First-principles data

| formula | symmetry | case | theory | remark | net moment [μB per atom] | experimental value |
|---|---|---|---|---|---|---|
| Pb₇ZnSn₈Te₁₆ | Cm, monoclinic | - | HSEsol | - | 0.00 | - |
| RbBaAgVSe4 | I-4 | - | r2SCAN+rVV10 | - | 0.12 | - |
| high-temperature V3O5 | C2/c | at 7.5 GPa | GAM | - | 0.62 | - |
| FeZr₆Cl₁₅ | Im3̄m, cubic | - | r2SCAN+rVV10 | - | 0.05 | - |
| ZnHfTe | P4/nmm, tetragonal | - | DFT (r2SCAN) | the magnetic order is undecided | 0.17 | - |
| NaHg₂OsO₄ | I4̄m2, tetragonal | - | r2SCAN+rVV10 | - | 0.00 | - |
| Sr₂V₃O₉ | Cc, monoclinic | - | hybrid DFT (HSE06) | - | 0.00 | - |
| VSn₃Se₅Te₃ | P3m1, trigonal | - | hybrid DFT (HSE06) | - | 0.14 | - |
| Rb₂TaBr₄F₂ | C2/m, monoclinic | - | r2SCAN+rVV10 | - | 0.00 | - |
| TaMnNi₆ | P4/mmm, tetragonal | - | rVV10 | - | 0.54 | - |
| NiAu31Tl15PbSb4P28 | Pm | - | DFT (LDA) | - | 0.00 | - |
| MgNiO₂ | P4/mmm, tetragonal | - | TM | - | 0.50 | - |
| YSbBr₃ | P3̄, trigonal | - | r2SCAN+rVV10 | - | 0.00 | - |
| Fr₂Fe₃F₈ | C2/m, monoclinic | - | r2SCAN+U | - | 0.92 | - |
| Co₃Ir₂Si₅ | P4/mmm, tetragonal | - | LDA+SOC | - | 0.05 | - |
| WNi₄Pd | F4̄3m, cubic | - | DFT (r2SCAN) | - | 0.14 | - |
| MoRuNiAl | F4̄3m, cubic | at the lattice parameters of TiRuNiAl | HISS | - | 0.75 | - |
| Ta₂MnCo₃ | P6₃/mmc, hexagonal | - | r2SCAN+rVV10 | - | 0.00 | - |
| brownmillerite-type dicalcium aluminate | - | - | hybrid DFT (HSE06) | - | 0.00 | - |
| dicobalt boride | I4/mcm, tetragonal | +1% [110] uniaxial strain, lateral dimensions fixed | HSE12s | doubtful: it relaxed to a cell whose proportions differ from the given one's by over 8% | 1.36 | unstrained Co2B (Al2Cu type, I4/mcm): saturation moment per atom 0.507 μB (bulk magnetic measurements) |
| MgFe2O(AsO4)2 | Pnma | - | r2SCAN+U | - | 0.00 | - |
| Bi₂CdIrO₈ | Cmmm, orthorhombic | - | DFT (r2SCAN) | - | 0.00 | - |
| Sr3YbIrO6 | R-3c | - | DFT (r2SCAN) | - | 0.00 | - |
| CeBi₂O₄Se | P4/mmm, tetragonal | - | r2SCAN+rVV10 | - | 0.00 | - |
| Co₃PtNi₂ | P2/m, monoclinic | - | DFT (LDA) | - | 1.10 | - |
| ScTe2 | P-3m1 | - | DFT (r2SCAN) | - | 0.00 | - |
| CaCu₅In | R3̄m, rhombohedral | - | DFT (r2SCAN) | - | 0.00 | - |
| NaCuPaSe3 | Cmcm | - | DFT (r2SCAN) | - | 0.00 | - |
| Sc₂MgZr₂ | P3̄m1, trigonal | - | DFT (r2SCAN) | - | 0.00 | - |
| Ni₆GeTe₂ | I4mm, tetragonal | - | DFT (r2SCAN) | - | 0.03 | - |
| BaCrAs | P4/nmm | - | r2SCAN+rVV10 | - | 0.00 | - |
| Gd₂CN₂O₂ | P3̄m1, trigonal | - | MS0 | - | 2.00 | - |